| compound | symmetry | method | result |
|---|---|---|---|
| Cd3ZnSe2Te2 | Amm2 | DFT (PBEsol) | conventional cell volume 471.8 Å³; number of formula units Z 2 |
| HfPo | P63/mmc, no. 194 | DFT (r2SCAN) | unit cell volume 101.5 Å³; number of formula units Z 2 |
| zincblende gallium mononitride | F-43m, no. 216 | DFT (PBEsol) | unit cell volume 90.91 Å³; number of atoms in the cell 8 |
| Nb3W2Mo3 | P-1 | DFT (r2SCAN) | unit cell volume (8 atoms) 131.7 Å³ |
| CsLaTe3O8 | P-1, no. 2 | DFT (r2SCAN) | unit cell volume 481.0 Å³; number of formula units Z 2 |
| Nb3Co2Rh4B6 | P1, no. 1 | DFT (r2SCAN) | unit-cell volume 160.2 Å³; number of atoms in the cell 15 |
| TiAgAl3 | P3m1, no. 156 | OFR2 | unit-cell volume (5 atoms) 88.99 Å³ |
| Sc2RuIr | P4/mmm, no. 123 | PET-OMAD-S (machine-learned potential) | cell volume V 63.89 Å³; number of formula units Z 1 |
| tellurium disulfide | R-3m, no. 166 | rev-vdW-DF2 | conventional cell volume (hexagonal axes, 9 atoms) 223.7 Å³ |
| delafossite copper aluminum dioxide | R-3m, no. 166 | rigid-ion Morse (force field) | unit cell volume (hexagonal axes) 118.1 Å³; number of atoms in the cell 12; volume per atom 9.840 Å³ |
| Sc2Hf3P6 | C2/m, no. 12 | DFT (r2SCAN) | conventional cell volume (22 atoms) 435.8 Å³; volume per atom 19.81 Å³ |
| Na4HgCrO5 | Cmcm, no. 63 | PBE+U | volume of the conventional unit cell 628.8 Å³; number of atoms in the cell 44; volume per atom 14.29 Å³ |
| dicopper tin trisulfide | Fdd2, no. 43 | PET-OMat-S (machine-learned potential) | unit cell volume 1963 Å³; number of formula units Z 16; volume per atom 20.44 Å³ |
| calcite-type barium carbonate | - | PBEsol+D3 | unit-cell volume (hexagonal axes) 492.0 Å³; number of atoms in the cell 30 |
| KNbO3 | P4mm | DFT (PBEsol) | unit cell volume (5 atoms) 64.08 Å³ |
| Ag3Al2GaS6 | P31m, no. 157 | DFT (r2SCAN) | unit-cell volume 222.4 Å³; number of atoms in the cell 12; volume per atom 18.54 Å³ |